DFT results

1. La<sub>2</sub>IrGe<sub>3</sub> (space group P6/mmm, No. 191): r2SCAN unit cell volume 275.6 Å³, number of formula units Z 2
2. ordered MgBr<sub>0.25</sub>Cl<sub>0.25</sub>I<sub>1.5</sub> (space group Cm, No. 8): SCAN+rVV10 unit cell volume (24 atoms) 775.2 Å³, volume per atom 32.30 Å³
3. PtIrSi (space group F-43m, No. 216): LDA unit cell volume (12 atoms) 176.3 Å³
4. Ga<sub>2</sub>Se<sub>2</sub>Te (space group I4<sub>1</sub>md, No. 109): mBEEF unit cell volume 602.0 Å³, number of formula units Z 4, volume per atom 30.10 Å³
5. CsMnBr<sub>3</sub> (space group P6<sub>3</sub>/mmc, No. 194): r2SCAN (remark: not the ground state) unit cell volume (10 atoms) 333.6 Å³
6. Y<sub>5</sub>AlN<sub>6</sub> (space group Cmmm, No. 65): PET-OMat-S (machine-learned potential) unit cell volume (Z = 2) 335.2 Å³
7. WRu<sub>3</sub> (space group P6<sub>3</sub>/mmc, No. 194): r2SCAN unit cell volume (8 atoms) 112.4 Å³, volume per atom 14.05 Å³
8. CoAl<sub>2</sub>O<sub>4</sub> (space group Fd-3m, No. 227): PBEsol unit cell volume 528.3 Å³, number of formula units Z 8